monoclinic Rb2K3TlBr6 (space group C2/m, No. 12)
functional: r2SCAN+rVV10
formation energy: -1.80 eV per atom